Computed values

Si5C3Ge2 [Cm]; PET-OMat-S (machine-learned potential); unit cell volume (Z = 2): 281.0 Å³
C32H20N4 [P-1]; r²SCAN+rVV10; unit cell volume: 561.7 Å³; number of formula units Z: 1; volume per atom: 10.03 Å³
Ga4PAs2Bi [Amm2]; GFN1-xTB (tight binding); unit cell volume: 429.6 Å³; number of atoms in the cell: 16; volume per atom: 26.85 Å³
cubic Cs2NaAlF6; DFT (PBEsol); unit cell volume: 630.0 Å³; number of formula units Z: 4
inverse perovskite Sc3InN; DFT (PBEsol); unit cell volume (Z = 1): 86.03 Å³
UO2H2 [R-3m]; rVV10; unit cell volume (hexagonal axes, Z = 3): 222.8 Å³; volume per atom: 14.86 Å³
Ru3Ge [P63/mmc]; LAK; unit cell volume: 114.8 Å³; number of formula units Z: 2
Ag2TaVO6 [R3]; r2SCAN meta-GGA; unit cell volume (hexagonal axes, Z = 3): 346.8 Å³
Cs4CrPtF12 [R-3m]; PET-OMat-S (machine-learned potential); unit cell volume (hexagonal axes, Z = 3): 1170 Å³
MoAl5 [R32]; TM; unit cell volume (hexagonal axes, Z = 3): 270.3 Å³
K2SnH5F [I4mm]; r2SCAN meta-GGA; unit cell volume (Z = 2): 279.5 Å³
Cs2H2SSe [P-1]; DFT (PBEsol); unit cell volume (Z = 2): 371.4 Å³
inverse spinel Fe3O4; r2SCAN meta-GGA; unit cell volume (56 atoms): 583.0 Å³; volume per atom: 10.41 Å³
MgBeCl4 [Cmcm]; HSE06 hybrid DFT; unit cell volume (24 atoms): 510.7 Å³
NaGe2H2(OH) [P-3m1]; r²SCAN+rVV10; unit cell volume (14 atoms): 203.7 Å³; volume per atom: 14.55 Å³
NiCu3 [Pmmm]; DFT (PBEsol); unit cell volume (4 atoms): 44.09 Å³
MgCu2PbSe4 [I-4]; DFT (PBEsol); unit cell volume: 390.8 Å³; number of atoms in the cell: 16
W3MoSe8 [Imm2]; PBE+D3(BJ); unit cell volume: 476.1 Å³; number of formula units Z: 2; volume per atom: 19.84 Å³
Nb11Mo6ReO48 [P1]; HSE06 hybrid DFT; unit cell volume: 919.4 Å³; number of formula units Z: 1
Pb8S3SeTe4 [R-3m]; r2SCAN meta-GGA; unit cell volume (hexagonal axes): 1483 Å³; number of formula units Z: 3
NbNi3 [Pmmn]; revPBE+D3; unit cell volume: 94.32 Å³; number of formula units Z: 2
IrNi5 [Amm2]; DFT (PBEsol); unit cell volume: 134.1 Å³; number of formula units Z: 2; volume per atom: 11.17 Å³
ScInYN3 [P-3m1]; MACE-MPA-0+D3(BJ) (machine-learned potential); unit cell volume: 154.0 Å³; number of atoms in the cell: 12
TlCuO2 [R-3m]; r2SCAN meta-GGA; unit cell volume (hexagonal axes, 12 atoms): 183.2 Å³